DFT results

formula  space group  functional  remark  result
Li<sub>3</sub>Mg<sub>5</sub>PbSb<sub>3</sub> (lithium magnesium lead antimonide)  R3m, #160  r²SCAN+rVV10 shifted to the HSE06 gap  -  RI (long-wavelength limit) 3.21; optical dielectric constant 10.3; index of refraction at 589 nm 4.12; static electronic birefringence 0.099; birefringence at 589 nm 0.357; direct optical absorption onset E<sub>onset</sub> at 1 μm⁻¹ 1.39 eV
SrGaP (strontium gallium phosphide)  Pnma, #62  r²SCAN  -  G 33.7 GPa; elastic modulus 82.8 GPa; Poisson ratio (ν) 0.23; crystal density 4.29 g/cc; bulk modulus B 50.7 GPa; universal anisotropy index A^U 0.10
InGaS<sub>3</sub> (indium gallium sulfide)  P6<sub>3</sub>/mmc, #194  r²SCAN+D3(BJ)  -  hole effective mass (harmonic mean over directions) 0.154 m₀
Ge<sub>4</sub>Se<sub>3</sub>Te  Pm, #6  MACE-MPA-0 (machine-learned potential)  doubtful: it includes the strain energy of another functional's geometry  enthalpy of formation -0.18 eV/atom